Computed values

Pd13 Se2 (space group P-1, triclinic) / DFT-r2SCAN / states at the Fermi level per eV per atom of its element (Pd 4d): 0.78 / states at the Fermi level per eV per atom of its element (Se 4p): 0.46
CaHfIrAl (space group F-43m) / vdW-DF3-opt1 (remark: without LO-TO splitting) / highest zone-center phonon frequency: 307 cm⁻¹
Co1 Hf1 Mo1 Ti1 (space group P4mm, tetragonal), using the HfTiMoPt cell parameters / DFT-r2SCAN / lowest optical phonon at the zone centre (negative if imaginary): 97.23 cm⁻¹
Cd1 Mg1 O4 Pb1 (space group Imma, orthorhombic) / r2SCAN+rVV10 / net magnetic moment: 0.00 μB per atom
YO (space group R-3m) / DFT-r2SCAN / rms displacement along one axis at 0 K (Y): 0.037 Å / rms displacement along one axis at 0 K (O): 0.057 Å
Ca1 Ir1 Mn1 O6 (space group P-31c, trigonal) / DFT-HSE06 / computed least direct gap: 2.09 eV
Ni9 Y1 Zr2 (space group P4/mmm, tetragonal) / DFT-r2SCAN / absorption of a small sphere in water (400 to 700 nm): 8.2 μm²/μm³ / absorption of a small sphere in water (700 to 1350 nm): 1.5 μm²/μm³
Au1 Pd2 W1 (space group R-3m, rhombohedral) / DFT-r2SCAN / width of hyperbolic range: 0.00 eV / mean interband ε2 from 800 to 2500 nm: 41
RbKAlF5 (space group Pmmm), +4.5% shear strain between [010] and [100] / DFT-r2SCAN / lowest optical phonon at the zone centre (negative if imaginary): 73.93 cm⁻¹ / mean electronic relative permittivity: 1.838 / long-wavelength refractive index (mean over directions): 1.356
Ag1 Al3 Ge2 Y3 (space group P-62m, hexagonal) / DFT-r2SCAN / states at the Fermi level per eV per atom of its element (Y 4d): 0.60 / states at the Fermi level per eV per atom of its element (Ag 4d): 0.11 / states at the Fermi level per eV per atom of its element (Al 3p): 0.22 / states at the Fermi level per eV per atom of its element (Ge 4s): 0.027 / states at the Fermi level per eV per atom of its element (Ge 4p): 0.24
M-HoTaO4, O_i defect / DFT-HSE06 (remark: further charges may be stable; 4f levels left out) / transition level above valence band (+2/0): 0.79 eV / transition level below conduction band (+2/0): 4.93 eV / transition level above valence band (0/-2): 2.87 eV / transition level below conduction band (0/-2): 2.84 eV
HoBr3 (space group C2/m) / r2SCAN+rVV10 (remark: 4f levels left out) / energy above hull: 0.0 meV/atom / density: 4.97 g/cm³ [measured: HoBr3 (FeCl3 type, R-3): density 4.86 g/cm³]
Ti3Co (space group Pnma) / DFT-r2SCAN / states at the Fermi level per eV per atom of its element (Ti 3d): 0.96 / states at the Fermi level per eV per atom of its element (Co 3d): 0.61
As1 Au1 Cu1 O4 (space group I-4, tetragonal) / DFT-HSE06 / formation energy: -0.54 eV per atom
Si, La migration by the interstitial mechanism, diamond-cubic, charge +3 / DFT-r2SCAN (remark: At the highest saddle the closed shell isn't the lowest electronic state; If the spin changes on the way, to 2 unpaired electrons, the barrier in r2SCAN could be as low as 0.94 eV; If the spin changes on the way, to 2 unpaired electrons, the barrier in HSE06 could be as low as 1.17 eV) / migration barrier (in all three dimensions): 1.08 eV
Hf5 Sb3 Zn1 (space group P63/mcm, hexagonal), Sb-121 Moessbauer spectrometry / DFT-r2SCAN / isomer shift against InSb (Sb): 2.18 mm/s / quadrupole coupling (Sb): 1.71 mm/s / field gradient Vzz (Sb): -3.90 ×10²¹ V/m² / field gradient's asymmetry (Sb): 0.57